Computed values

At the r2SCAN+rVV10 level, a trigonal GeO2 (10-10)/hexagonal AlN (11-20) junction shows a work of separation (WoS) of 3.31 J m⁻², a minimum interfacial distance of 1.81 angstrom and an interfacial dipole energy of 1.43 eV.

At the DFT-PBEsol level, LiAgGa2Se4 (I-4) shows a Debye temperature from elastic constants of 220.7 K.

At the r2SCAN shifted to the HSE06 gap level, ZnSe (R3m) shows a theoretical absorption onset relative to the band gap of 0.04 eV, a direct absorption edge (α = 10 μm⁻¹) of 3.82 eV, a direct contribution to the absorption coefficient at 589 nm of 0.00 per μm and a limiting efficiency of a 0.5-micrometre-thick solar cell based on the direct absorption spectrum of 12.6 %.

According to r2SCAN+U, KNiP3O9 (R3, No. 146) (at 600 K) has a frequency at which the normalised accumulated lattice thermal conductivity for 100 nm crystallites reaches 50% of 77 cm-1 and a frequency at which the normalised accumulated lattice thermal conductivity for 100 nm crystallites reaches 90% of 698 cm-1.

At the r2SCAN+rVV10 level, a pyrite-type PdSb2 (111)/γ′-Cu3Al (100) junction shows a minimum interfacial distance of 2.53 angstrom.

At the r2SCAN+rVV10 level, NpSb (Fm-3m) shows an imaginary dielectric function ε_2 (interband only) at 0.5 eV of 20, an imaginary dielectric function ε_2 (interband only) at 0.75 eV of 13, an imaginary dielectric function ε_2 (interband only) at 1 eV of 11, an imaginary dielectric function ε_2 (interband only) at 1.25 eV of 13, an imaginary dielectric function ε_2 (interband only) at 1.5 eV of 12 and an imaginary dielectric function ε_2 (interband only) at 2 eV of 11.

According to DFT-r2SCAN, Mg2PtIn (P6_3/mmc, No. 194) has a dip position in the reflection spectrum of 410 nm and a dip reflectance of 42 %.

According to evGW0@r2SCAN, AsNS2Cl6 (Immm, No. 71) has a theoretical E_g (direct) of 3.858 eV.

At the vdW-DF3-opt2 level, a neutral Ge-on-Sn antisite (next to 3 Ge and 1 Sn) in SnSiGe2 (Pm) (32-atom cell, from the pure elements) (remark: doubtful: it includes the strain energy of another functional's geometry) shows an energy of formation of -0.15 eV.

According to DFT-HSE06, RbSeO2Cl (P21/m) has a theoretical smallest direct gap of 3.09 eV and a theoretical E_g^SOC of 3.09 eV.

According to DFT-HSE06, ordered Hf0.25Zr0.25Ti0.5NbGe (Amm2, No. 38) (at 16 GPa) has a theoretical E_gap of 0.00 eV.

According to DFT-r2SCAN, ErZnGa (P63/mmc) has a DOS(E_F) of 0.37 per eV per atom.